Simulation summary

[DFT (r2SCAN)] SrFe4Sb12 (Im-3): electron occupation of the 3d subshell per iron atom = 7.0, centre of gravity of the occupied Fe 3d states with respect to the Fermi energy = -1.77 eV, electron occupation of the 5s subshell per antimony atom = 1.7, centre of gravity of the occupied Sb 5s states with respect to the Fermi energy = -9.36 eV, electron occupation of the 5p subshell per antimony atom = 3.4, centre of gravity of the occupied Sb 5p states with respect to the Fermi energy = -3.12 eV
[DFT (r2SCAN)] LaIn2 (P6/mmm): absolute value of the nuclear quadrupole coupling constant of indium = 70.7 MHz, highest nuclear quadrupole resonance frequency of indium = 11.8 MHz
[Meep, on r²SCAN+rVV10 with the gap of HSE06] MgIn4ON4 (Cmc21): WGP ER (λ = 193 nm) = 52.4 dB, WGP transmission T (λ = 193 nm) = 28 %
[DFT (r2SCAN)] KAgZn3O4 (Cm), (010) in-plane biaxial strain of +0.8%: lowest optical-branch frequency at the BZ center (negative for an imaginary mode) = -43.27 1/cm
[r²SCAN+rVV10] C15H18BrNO3 (P21): convex hull distance ΔE_hull = 267 meV per atom, crystal binding energy relative to isolated atoms = 4.69 eV/atom, mass density = 1.61 g cm⁻³
[r²SCAN+rVV10] C24H28B2N16O2Sr (P-1): strontium electric field gradient (V_zz) = 6.27 ×10²¹ V/m², η_Q(Sr) = 0.87, absolute value of the nuclear quadrupole coupling constant of strontium = 46.2 MHz, highest nuclear quadrupole resonance frequency of strontium = 7.21 MHz, boron electric field gradient (V_zz) = -0.059 ×10²¹ V/m², η_Q(B) = 0.58
[r²SCAN+U] MgCoMnF6 (P-31c): convex hull distance ΔE_hull = 19 meV per atom, mass density = 3.95 g cm⁻³
[r²SCAN+SOC] Ag2HgSnSe2S2 (Fmm2) (remark: The undoped crystal's own electrons and holes change the coefficient by 10 μV/K or more up to 10¹⁹ per cm³ at 300 K, up to 10²⁰ at 600 K and up to 10²⁰ at 900 K, and the second set's often at heavier doping and lower temperature too. Those values, of which some even have their sign reversed, hang on the gap, and on giving electrons and holes the same relaxation time. r2SCAN usually makes a gap too narrow. HSE06 gives these bands a gap of 0.59 eV): σ/τ at zero doping and T = 300 K = 0.33 ×10¹⁸ per Ω m s, σ/τ at zero doping and T = 600 K = 1.3 ×10¹⁸ per Ω m s, σ/τ at zero doping and T = 900 K = 2.7 ×10¹⁸ per Ω m s
[SevenNet-0 (machine-learned potential)] TiNbMn4 (F-43m): lowest optical-branch frequency at the BZ center (negative for an imaginary mode) = 79.26 1/cm
[DFT (r2SCAN)] Ti3NbMoC5 (R3m): volume per atom = 10.4 Å³ per atom
[DFT (r2SCAN)] Fr2CdH4 (I4/mmm), on the lattice of Fr2MgH4: average nearest-neighbor distance ⟨d_NN⟩ = 2.336 Å, average of the 6 shortest interatomic distances from the Cd site = 2.097 Å
[PET-OMAD-S (machine-learned potential)] In7As3Bi4 (R3m): lowest optical-branch frequency at the BZ center (negative for an imaginary mode) = 16.12 1/cm
[DFT (r2SCAN)] Mg16InAl12 (Cm): modulus of elasticity in shear = 25.2 GPa, modulus of elasticity = 65.6 GPa, Poisson's ratio σ = 0.30, mass density = 2.39 g cm⁻³, bulk modulus −V(∂P/∂V) = 54.3 GPa, universal anisotropic index = 0.44
[DFT (r2SCAN)] ZrCoRhGa (F-43m) (remark: metallic, and in good metals electrons carry most of the heat): B/G ratio = 2.53, longitudinal sound velocity v_L = 5.45 km/s, speed of sound (transverse waves) = 2.77 km/s, Debye sound velocity v_D = 3.10 km/s, θ_Debye = 376 K, minimum lattice thermal conductivity κ_min = 1.0 W m⁻¹ K⁻¹
[r²SCAN+rVV10] Cs3Sb2I9 (P-3m1): energy separation between the two highest valence bands = 0.49 eV
[hybrid DFT (HSE06)] AuB (P-3m1), keeping the PtB lattice: mean density of states in a window of roughly ±0.2 eV centred on E_F = 0.334 states/eV per atom, average Fermi velocity = 8.349 10⁵ m/s